Computed values

Calculations on Pmc21 ScAlN2(010) [wurtzite (10-10)] on P21 HfZrO4(001) [ferroelectric hafnia (100)] with r²SCAN+rVV10 yield an ideal work of separation (W$_{sep}$) of 2.15 J m-2, a closest atomic contact across the interface of 2.05 Å and a potential step due to the interface dipole of -2.19 eV.
With r2SCAN meta-GGA, we obtain for orthorhombic Mg$_{13}$In$_{3}$ (Amm2) a shear modulus G of 17 GPa and an E-modulus of 44 GPa.
Calculations on rhombohedral KAlSbH (R3m) with r²SCAN+D3(BJ) yield a calculated energy band gap of 2.06 eV.
With r2SCAN meta-GGA, we obtain for rhombohedral NiRh$_{3}$B$_{3}$ (R$\bar{3}$) an interband ε$_{2}$ at 0.5 eV of 97, an interband ε$_{2}$ at 0.75 eV of 61, an interband ε$_{2}$ at 1 eV of 34, an interband ε$_{2}$ at 1.25 eV of 26, an interband ε$_{2}$ at 1.5 eV of 20 and an interband ε$_{2}$ at 2 eV of 16.
With MACE-MPA-0 (machine-learned potential), we obtain for orthorhombic IrB$_{2}$ (Pmmn) (remark: doubtful: it relaxed to a cell whose proportions differ from the given one's by over 8%) a formation energy from the elements of -0.14 eV atom⁻¹.
Calculations on triclinic In$_{2}$AlGa$_{3}$As$_{4}$Sb$_{2}$ (P1) with PET-OMAD-S (machine-learned potential) yield a formation energy from the elements of -0.22 eV atom⁻¹.
Calculations on orthorhombic LaY$_{2}$IrO$_{7}$ (Cmcm) with r2SCAN meta-GGA yield a net spin moment of 0.18 μB/atom.
With r2SCAN meta-GGA, we obtain for perovskite CuSeO$_{3}$ (Pnma) a ΔE$_{hull}$ of 16 meV per atom, an energy of cohesion of 3.76 eV atom⁻¹ and a mass density of 5.37 g/cm³.
Calculations on tetragonal La$_{2}$PtCu$_{3}$Ga$_{4}$ (P$\bar{4}$m2) with r2SCAN meta-GGA yield a plasma frequency of 4.37 eV, a v$_{F}$,rms of 4.68 ×10⁵ m/s, a ρλ of 12.7 ×10⁻¹⁶ Ω m², a minimum plasma energy ħω_p of 3.19 eV, a highest plasma frequency ω$_{p}$ in any direction of 4.85 eV and a best-axis ρλ of 10.3 ×10⁻¹⁶ Ω m².
Calculations on orthorhombic CaNi$_{5}$P$_{3}$ (Cmcm) with r2SCAN meta-GGA yield a minimum nickel–phosphorus bond distance d$_{min}$ of 2.14 Å and a minimum calcium–phosphorus bond distance d$_{min}$ of 3.01 Å.
Calculations on SrLa2Au (P4mm) with r2SCAN meta-GGA yield an average Bader volume of Sr of 25.2 Å3, an average Bader volume of La of 39.4 Å3 and an average Bader volume of Au of 37.4 Å3.
With r2SCAN meta-GGA, we obtain for monoclinic Mg$_{3}$Ta$_{2}$O$_{8}$ (C2/c) a formation energy from the elements of -3.05 eV atom⁻¹.
Calculations on amorphous Sn66In34 oxide with r²SCAN+rVV10 (remark: a learned potential made the glass) yield a ρ of 6.650 g/cm³, an E-modulus of 116.547 GPa, a mean coordination of the cations of 5.806, a mean bond length of 2.097 Å and a ΔE$_{form}$ of -1.757 eV atom⁻¹.
With DFT (PBEsol), we obtain for HgBiAs (R3m) a mass density of 9.830 g/cm³, a mean nearest-neighbour distance of 2.879 Å, an a-axis length of 4.013 Å, a c lattice constant of 17.60 Å and a mean interatomic distance between bismuth and its 3 nearest neighbouring atoms of 2.823 Å.
With r2SCAN meta-GGA, we obtain for Sr4RhCu3 (Pmm2) a volume-normalised absorption cross-section of a small spherical particle in water over 400–700 nm of 26 μm²/μm³ and a volume-normalised absorption cross-section of a small spherical particle in water over 700–1350 nm of 8.7 μm²/μm³.
Calculations on a (31$\bar{1}$) slab of monoclinic Ca$_{2}$ZrTiN$_{4}$ (P2/m) (terminated by Ca$_{2}$ZrTiN$_{4}$ over Ca$_{2}$ZrTiN$_{4}$) with r2SCAN meta-GGA yield a mean in-plane tensile surface stress of 0.1 N/m.
Calculations on triclinic Na$_{2}$MoF$_{8}$ (P1) with r2SCAN meta-GGA yield a calculated energy band gap of 2.95 eV.
Calculations on tetragonal FeCoPd$_{4}$ (P4/mmm) with r2SCAN meta-GGA yield an optical dielectric constant (real part, 633 nm) of -12 and an ε″(633 nm) of 24.
Calculations on cubic InGa$_{7}$As$_{8}$ (F$\bar{4}$3m) with HSE06 with spin–orbit coupling yield a thermopower S (undoped, T = 600 K) of -600 μV K⁻¹ and a thermopower S (undoped, T = 900 K) of -380 μV K⁻¹.
With r2SCAN meta-GGA, we obtain for tetragonal LaAs$_{2}$ (I4$_{1}$/amd) an electric field gradient V$_{zz}$ at La of -1.09 ×10²¹ V/m², a La quadrupolar asymmetry parameter η$_{Q}$ of 0.28, a La quadrupolar coupling constant C$_{Q}$ (absolute value) of 5.42 MHz and a highest La NQR frequency of 1.15 MHz.
Calculations on rhombohedral BaSrO$_{2}$ (R$\bar{3}$m) with r2SCAN meta-GGA (remark: without LO-TO splitting) yield a highest optical phonon frequency at Γ of 411 cm⁻¹.
With r2SCAN meta-GGA, we obtain for Sr3Tl2Pb (Cmmm) a width of the hyperbolic frequency range of 0.00 eV and an average interband ε₂ between 800 and 2500 nm of 36.
Calculations on MnSbSe4 (P2/m) (at 300 K) with r²SCAN+rVV10 yield a median heat-carrier speed in the most thermally conductive direction of 1.8 km/s and a median phonon scattering time for heat-carrying modes in the direction of best heat conduction of 13 ps.
With r²SCAN with HSE06 band edges, we obtain for Li replacing Zn ($\mathrm{Li_{Zn}}$) in schafarzikite-type ZnSb$_{2}$O$_{4}$ (under the most favorable growth conditions for the defect) (remark: further charges may be stable) a formation energy in the 0 charge state with the Fermi level at the valence band maximum of 1.79 eV and a formation energy in the -1 charge state with the Fermi level at the valence band maximum of 2.50 eV.